Calculated properties

* KNaTe [Pnma]: r2SCAN+rVV10 cell volume (Z = 4) 398.5 Å³